{"compound": "Be6BC2", "space_group": "#71", "method": "r2SCAN meta-GGA", "total magnetic moment per formula unit [μB]": 0.00}
{"compound": "Cd3CoFe2Rh3Sc3", "space_group": "#44", "method": "HSE06 hybrid DFT", "remark": "doubtful: it relaxed to a cell whose proportions differ from the given one's by over 8%; another spin order may be lower", "net moment [μB per formula unit]": 5.78}
{"compound": "Tl3CdLi8", "space_group": "#8", "method": "r2SCAN meta-GGA", "magnetic moment [μB/formula unit]": 0.00}
{"compound": "A-site-ordered perovskite Cr4Mn3LaO12", "method": "r²SCAN+U", "total magnetic moment [μB/formula unit]": 0.00}
{"compound": "TiFeBiSrO6", "space_group": "#146", "method": "r2SCAN meta-GGA", "net moment per formula unit [μB]": 0.00}
{"compound": "AuYEuTe3", "space_group": "#63", "method": "r²SCAN+rVV10", "total spin moment [μB/formula unit]": 7.00}
{"compound": "Cd2FeO4", "space_group": "C2/c", "method": "r²SCAN+U", "net magnetic moment [μB per formula unit]": 0.00}
{"compound": "RbSrCO3F", "space_group": "#187", "method": "r2SCAN meta-GGA", "magnetic moment per formula unit [μB]": 0.00}
{"compound": "CrAlLi2O4", "space_group": "#7", "method": "r²SCAN+U", "magnetic moment [μB per formula unit]": 0.00}
{"compound": "YCdSb", "space_group": "P4/nmm", "method": "r2SCAN meta-GGA", "net magnetic moment [μB per formula unit]": 0.00}
{"compound": "GdSiO", "space_group": "#12", "method": "HSE06 hybrid DFT", "net moment [μB per formula unit]": 0.00}
{"compound": "Mn3Ge", "space_group": "#221", "method": "PW91", "remark": "doubtful; other calculations of this phase find no net moment", "net moment [μB/formula unit]": 5.08}
{"compound": "Al5ZnTi2", "space_group": "#139", "method": "r2SCAN meta-GGA", "total magnetic moment [μB per formula unit]": 0.00}
{"compound": "RuNaCs3H6", "space_group": "#166", "method": "r2SCAN meta-GGA", "magnetic moment [μB per formula unit]": 0.00}
{"compound": "BaLa2CrTe5", "space_group": "I4/mcm", "method": "DFT (PBE)", "total spin moment per formula unit [μB]": 0.00}
{"compound": "BiAuSr2", "space_group": "#225", "method": "r2SCAN meta-GGA", "total magnetic moment [μB per formula unit]": 0.00}
{"compound": "Ni2Pt7", "space_group": "Immm", "method": "r2SCAN meta-GGA", "net magnetic moment [μB per formula unit]": 4.70}
{"compound": "MnPtNi2", "space_group": "Pmm2", "method": "DFT-LDA", "remark": "another spin order may be lower", "net moment per formula unit [μB]": 4.82}
{"compound": "SrBaLi4", "space_group": "#186", "method": "r2SCAN meta-GGA", "total spin moment per formula unit [μB]": 0.00}
{"compound": "OsMn3Y2Si4", "space_group": "#115", "method": "DFT-LDA", "remark": "another spin order may be lower", "net magnetic moment per formula unit [μB]": 5.62}
{"compound": "MgSiO4H2", "space_group": "#6", "method": "r2SCAN meta-GGA", "net magnetic moment [μB/formula unit]": 0.00}
{"compound": "alpha-W2C", "space_group": "#164", "method": "r2SCAN meta-GGA", "net moment [μB/formula unit]": 0.00}
{"compound": "Pd5As3", "space_group": "#5", "method": "r²SCAN+rVV10", "magnetic moment [μB per formula unit]": 0.00}
{"compound": "MgCsF3", "space_group": "#166", "method": "r2SCAN meta-GGA", "total magnetic moment per formula unit [μB]": 0.00}
{"compound": "BeHgSi2As4", "space_group": "I-4", "method": "HSEsol", "magnetic moment per formula unit [μB]": 0.00}
{"compound": "C4H12Cl4FeP", "space_group": "#186", "method": "r²SCAN+rVV10", "magnetic moment [μB per formula unit]": 0.00}
{"compound": "Li2BaMg2Si2", "space_group": "R-3m", "method": "r²SCAN+rVV10", "net moment per formula unit [μB]": 0.00}
{"compound": "ZrAgCsTe3", "space_group": "#11", "method": "r²SCAN+rVV10", "net magnetic moment [μB/formula unit]": 0.00}
{"compound": "HfAsSe", "space_group": "P4/nmm", "method": "r²SCAN+rVV10", "net magnetic moment per formula unit [μB]": 0.00}
{"compound": "CsYCdTe3", "space_group": "Cmcm", "method": "r²SCAN+rVV10", "net moment [μB per formula unit]": 0.00}
{"compound": "NbMn4Mg", "space_group": "F-43m", "method": "MS-B86bl", "remark": "other calculations of this phase find no net moment", "net magnetic moment [μB per formula unit]": 2.93}
{"compound": "Al3ZrSc2", "space_group": "#74", "method": "r2SCAN meta-GGA", "net moment [μB/formula unit]": 0.83}